Computed values

compound & theory & average static dielectric constant & average polar optical phonon (POP) energy [meV] & mean phonon energy [meV] & experimental value \\
\hline
ferroelectric orthorhombic zirconia & r2SCAN & 25.7 & 78 & 46 & ZrO2 (phase not stated): static permittivity = 25 \\